We ran HSE on V2GaO6 in C2/m (remark: another spin order may be lower) and found that its net moment is 1.00 μB/formula unit. When Br2 Cl1 K1 in P2₁/m is calculated with r2SCAN+rVV10, the magnetic moment is 0.00 μB per formula unit. We ran r²SCAN on Au3 Y1 in Pmmn and found that its net magnetic moment per f.u. is 0.00 μB. We ran HSE on AgAlGeTe4 in I-4 and found that its magnetic moment is 0.00 μB per formula unit. When C4 Nb4 Ti1 in C2/m is calculated with r²SCAN, the total magnetic moment per formula unit is 0.00 μB. When Ge1 Mn2 Ta1 in Fm3̄m is calculated with GGA-PBEsol (remark: another spin order may be lower), the magnetic moment per formula unit is 0.92 μB. We ran r2SCAN+rVV10 on C3 K1 Sb1 Sn1 in P3̄m1 and found that its net magnetisation is 0.00 μB per formula unit. We ran r2SCAN+U+rVV10 on Br5 Cu1 Mn1 in C2/c and found that its magnetic moment is 3.00 μB per formula unit.